Simulation summary

## Ba$_{3}$N$_{2}$ (barium nitride) in R$\bar{3}$c
r2SCAN+rVV10 results
magnetic moment: 0.00 μB/formula unit